Simulation summary

When Mg2AlCr3S8 (R-3m) is calculated with r²SCAN and HSE06, the static dielectric constant is 9.7.
We ran r2SCAN on the crystalline TiZrC₂–Al₂O₃ interface, with 7 O/nm² at the interface (remark: a learned potential made the glass; this method failed its lab check) and found that its effective work function is 4.117 eV.
We ran r2SCAN on B₂Nb₃ (P4/mbm) (+2.4% biaxial strain in the (001) plane) and found that its density of states within about 0.2 eV of the Fermi level is 0.262 states/eV per atom, its energy relative to the unstrained cell is 23.59 meV/atom and its mean in-plane stress, positive in tension is 12.19 GPa.
We ran r2SCAN on CaHfO₆SrTi (F-43m) and found that its field gradient Vzz (Sr) is 0.00 ×10²¹ V/m², its field gradient Vzz (Ca) is 0.00 ×10²¹ V/m², its field gradient Vzz (Hf) is 0.00 ×10²¹ V/m², its field gradient Vzz (Ti) is 0.00 ×10²¹ V/m², its field gradient Vzz (O) is 0.83 ×10²¹ V/m² and its field gradient's asymmetry (O) is 0.03.